First-principles data

## WTi₂C₃ [Cm], using the WMo₂C₃ cell parameters
BEEF-vdW results
density of states within about 0.2 eV of the Fermi level: 0.628 states/eV per atom

## PtAgCuAl [Pmmm], -1.6% biaxial strain in the (001) plane
WC results
density of states within about 0.2 eV of the Fermi level: 0.357 states/eV per atom
mean Fermi velocity: 7.350 10⁵ m/s

## CaScSe2 [P4/mmm], (110) surface, 11.2 Å film
r2SCAN results
remark: doubtful
density of states within about 0.2 eV of the Fermi level: 0.451 states/eV per atom

## ScTi₂N₂ [Immm]
HSE06 results
density of states within about 0.2 eV of the Fermi level: 0.394 states/eV per atom

## Hf₂V₃Co [R-3m]
r2SCAN results
density of states within about 0.2 eV of the Fermi level: 0.636 states/eV per atom

## TaC [Cmcm], on the lattice of TaB
r2SCAN results
density of states within about 0.2 eV of the Fermi level: 0.478 states/eV per atom
mean Fermi velocity: 6.575 10⁵ m/s

## FeCo4, (0001) film, about 8 Å thick ({111} on the underlying cubic axes), with Mn for the outermost Co
LDA (VWN) results
density of states within about 0.2 eV of the Fermi level: 0.957 states/eV per atom
spin polarisation near the Fermi level: -53.45 %
largest spin moment on one atom: 3.774 μB

## CaYPd₄In₂ [P-6m2]
TM results
density of states within about 0.2 eV of the Fermi level: 0.526 states/eV per atom

## LiHfRh4Zn2 [P4/mmm]
r2SCAN results
density of states within about 0.2 eV of the Fermi level: 0.472 states/eV per atom

## Ti₄CuC₂Sb [P-6m2]
vdW-DF2 results
density of states within about 0.2 eV of the Fermi level: 0.920 states/eV per atom

## TaMo₂B₂ [P4/mbm]
PBEsol results
density of states within about 0.2 eV of the Fermi level: 0.476 states/eV per atom

## Ba₂CoPtN [P4/mmm]
HSE06 results
remark: not the ground state; doubtful
density of states within about 0.2 eV of the Fermi level: 0.303 states/eV per atom
shear modulus (Hill average): 29.13 GPa
Young's modulus (Hill average): 76.91 GPa
elastic constant C11: 115.3 GPa
elastic constant C12: 39.24 GPa
elastic constant C13: 27.90 GPa

## Mn₂CoSn [F-43m], -2.4% uniaxial strain parallel to [111]
r2SCAN results
density of states within about 0.2 eV of the Fermi level: 0.293 states/eV per atom
mean Fermi velocity: 6.144 10⁵ m/s
spin polarisation near the Fermi level: 11.06 %
largest spin moment on one atom: 3.896 μB
energy relative to the unstrained cell: 5.918 meV/atom
uniaxial stress, positive in tension: -5.596 GPa

## Nb₄InAlC₂ [P-6m2]
SOGGA results
density of states within about 0.2 eV of the Fermi level: 0.419 states/eV per atom

## TmBi₂O₄Br [P4/mmm], (001) in-plane biaxial strain of +1.5%, no out-of-plane cell relaxation
r2SCAN results
density of states within about 0.2 eV of the Fermi level: 0.656 states/eV per atom
spin polarisation near the Fermi level: -100 %
largest spin moment on one atom: 1.918 μB
energy relative to the unstrained cell: 6.350 meV/atom
mean in-plane stress, positive in tension: 3.768 GPa

## CaTaIr₂Al [I-4m2]
HSE12s results
density of states within about 0.2 eV of the Fermi level: 0.486 states/eV per atom
shear modulus (Hill average): 43.13 GPa
Young's modulus (Hill average): 118.0 GPa
elastic constant C11: 190.9 GPa
elastic constant C12: 123.4 GPa
elastic constant C13: 118.9 GPa